{"formula": "CuAu8Si2", "sg": "Immm", "xc": "DFT-r2SCAN", "principal component of the electric field gradient at the copper site [×10²¹ V/m²]": -1.72, "quadrupole asymmetry parameter for copper": 0.23, "modulus of the copper nuclear quadrupole coupling e²Qq/h [MHz]": 9.17, "highest-frequency Cu NQR line [MHz]": 4.62, "principal component of the electric field gradient at the silicon site [×10²¹ V/m²]": -1.63, "quadrupole asymmetry parameter for silicon": 0.77}
{"formula": "NaGaS3", "sg": "P21", "xc": "DFT-r2SCAN", "principal component of the electric field gradient at the sodium site [×10²¹ V/m²]": 0.88, "quadrupole asymmetry parameter for sodium": 0.36, "modulus of the sodium nuclear quadrupole coupling e²Qq/h [MHz]": 2.21, "highest-frequency Na NQR line [MHz]": 1.13, "principal component of the electric field gradient at the gallium site [×10²¹ V/m²]": -2.50, "quadrupole asymmetry parameter for gallium": 0.22}
{"formula": "B4BaO12V3", "sg": "P1", "xc": "r2SCAN+U", "principal component of the electric field gradient at the barium site [×10²¹ V/m²]": -8.64, "quadrupole asymmetry parameter for barium": 0.55, "modulus of the barium nuclear quadrupole coupling e²Qq/h [MHz]": 49.3, "highest-frequency Ba NQR line [MHz]": 25.9}
{"formula": "CsNiScS3 (cesium nickel scandium sulfide)", "sg": "P21/m", "xc": "r2SCAN+rVV10", "principal component of the electric field gradient at the cesium site [×10²¹ V/m²]": -10.1, "quadrupole asymmetry parameter for cesium": 0.57, "modulus of the cesium nuclear quadrupole coupling e²Qq/h [MHz]": 0.839, "highest-frequency Cs NQR line [MHz]": 0.174, "principal component of the electric field gradient at the nickel site [×10²¹ V/m²]": 2.35, "quadrupole asymmetry parameter for nickel": 0.72}
{"formula": "Mn-Pt-Sn compound Mn2Pt9Sn", "sg": "P4/mmm", "xc": "DFT-r2SCAN", "principal component of the electric field gradient at the manganese site [×10²¹ V/m²]": -0.26, "quadrupole asymmetry parameter for manganese": 0.00, "modulus of the manganese nuclear quadrupole coupling e²Qq/h [MHz]": 2.05, "highest-frequency Mn NQR line [MHz]": 0.615, "principal component of the electric field gradient at the tin site [×10²¹ V/m²]": 1.80, "quadrupole asymmetry parameter for tin": 0.00}
{"formula": "LaGaN", "sg": "R-3m", "xc": "DFT-r2SCAN", "principal component of the electric field gradient at the lanthanum site [×10²¹ V/m²]": 1.70, "quadrupole asymmetry parameter for lanthanum": 0.00, "modulus of the lanthanum nuclear quadrupole coupling e²Qq/h [MHz]": 8.49, "highest-frequency La NQR line [MHz]": 1.82, "principal component of the electric field gradient at the gallium site [×10²¹ V/m²]": 2.45, "quadrupole asymmetry parameter for gallium": 0.00}
{"formula": "CsIn2VCl6", "sg": "P21/c", "xc": "r2SCAN+U+rVV10", "principal component of the electric field gradient at the cesium site [×10²¹ V/m²]": 9.86, "quadrupole asymmetry parameter for cesium": 0.09, "modulus of the cesium nuclear quadrupole coupling e²Qq/h [MHz]": 0.818, "highest-frequency Cs NQR line [MHz]": 0.175, "principal component of the electric field gradient at the indium site [×10²¹ V/m²]": 3.44, "quadrupole asymmetry parameter for indium": 0.57}
{"formula": "RbGeBr3", "sg": "R3m", "xc": "r2SCAN+rVV10", "principal component of the electric field gradient at the rubidium site [×10²¹ V/m²]": 0.39, "quadrupole asymmetry parameter for rubidium": 0.00, "modulus of the rubidium nuclear quadrupole coupling e²Qq/h [MHz]": 1.25, "highest-frequency Rb NQR line [MHz]": 0.623, "principal component of the electric field gradient at the germanium site [×10²¹ V/m²]": -2.46, "quadrupole asymmetry parameter for germanium": 0.00}